{"formula": "C12H9Cl3INO", "sg": "P-1", "xc": "r²SCAN+rVV10", "computed band gap [eV]": 3.36}